According to GGA-PBEsol, HgNTi3 (No. 221) has a volume of the conventional unit cell (5 atoms) of 70.35 Å³ and a volume per atom of 14.07 Å³. At the r²SCAN level, Ac2PtSi (No. 225) shows a unit-cell volume of 449.9 Å³ and a number of formula units Z of 4. At the r²SCAN level, Ni8Rh8Sc6Si7 (No. 225) shows a volume of the conventional unit cell (Z = 4) of 1585 Å³. At the r²SCAN level, Ag2GeSiTe4 (Ama2) shows a unit cell volume of 1029 Å³, a number of atoms in the cell of 32 and a volume per atom of 32.15 Å³.